Calculated properties

According to r²SCAN+U, the (001) face of SrV4O9 (P4/n, no. 85) has a surface ionization potential (IP) of 3.60 eV.
At the HSE06 hybrid DFT level, the (120) face of Ta2NbO7F (Cmmm, no. 65) (terminated by O over TaO, from the bulk band edges) shows a surface ionization potential (IP) of 7.70 eV.